Computed values

* lithium titanium phosphide (Li11TiP5) [Cm]: DFT (r2SCAN) total magnetic moment per atom 0.00 μB/atom
* Ni3W electrode on a-ZrO2: DFT (r2SCAN) (remark: a learned potential made the glass) vacuum work function of the separated metal slab 4.483 eV, work of adhesion W_ad for rigid separation 2.236 J m-2
* alamosite (lead metasilicate): vdW-DF2 theoretical minimum direct band gap 2.96 eV
* calcium cobalt rhodium arsenide (CaCo3Rh3As4) [P-6m2]: DFT (r2SCAN) bulk modulus B 159 GPa
* Ba4SeTe3 [Cmmm]: SevenNet-0 (machine-learned potential) average volume per atom 41.4 Å^3/atom
* PbTbCuSe3 [Pnma]: DFT (r2SCAN) EFG V_zz (Pb) -6.34 ×10²¹ V/m², asymmetry parameter η of the Pb EFG tensor 0.18, EFG V_zz (Cu) -1.29 ×10²¹ V/m², asymmetry parameter η of the Cu EFG tensor 0.17, size of the Cu NMR quadrupolar coupling C_Q 6.85 MHz, maximum copper nuclear quadrupole resonance (NQR) frequency 3.44 MHz
* Cd2Sn2SbAs3 [C2], (100) surface, ending in CdSn over 2 As: r2SCAN+rVV10 work function Φ 4.19 eV
* C8H17N3O4 [P21]: r2SCAN+rVV10 electron density-of-states effective mass 6.7 m_e, effective density of states in the conduction band at 300 K 4.4e+20 cm⁻³, energy difference between the first and second conduction bands 0.05 eV, effective mass of holes 4.9 m_e, m_h* (DOS) 4.1 m_e, N_V (300 K) 2.1e+20 cm⁻³
* Tl2AgFeF6 [R-3]: r2SCAN+U size of the spin moment per iron atom with spin-orbit interaction included 4.06 Bohr magnetons
* L12 Ni3Pt [Pm-3m], Nb-on-Pt substitution, on 1 of 8 sublattice sites: DFT (r2SCAN) average DOS within approximately ±0.4 eV of the Fermi level 1.111 states/eV per atom, DOS spin polarization near E_F -61.20 %, total spin moment per cell 18.12 Bohr magnetons, maximum local spin moment 0.815 Bohr magnetons
* MnGaNO [Pca21], on the lattice of ZnGaNO: hybrid DFT (HSE06) maximum local spin moment 4.489 Bohr magnetons, median energy of optical excitations 9.243 eV
* Sc4Sb3P [Cmmm]: DFT (r2SCAN) average volume per atom 23.7 Å^3/atom
* barium phosphide (BaP10) [Cmc21], interstitial H atom, at the chemical potential limit most favorable to the defect: r2SCAN with HSE06 band edges E_form (E_F at midgap) 0.77 eV
* Co-Pt-Cu compound Co4Pt5Cu [P4/mmm], biaxial ε_∥ = +3%, (001) plane: MACE-MPA-0 (machine-learned potential) average volume per atom 13.9 Å^3/atom
* chromium tungsten nitride (CrWN2) [Cm], Mo-on-W substitution, on 1 of 8 sublattice sites: GAM (remark: doubtful: it includes the strain energy of another functional's geometry) substitution energy E_sub -0.35 eV
* francium rubidium tantalum oxide (FrRb2TaO4) [I-42m], biaxial ε_∥ = -2%, (001) plane: DFT (r2SCAN) average volume per atom 23.8 Å^3/atom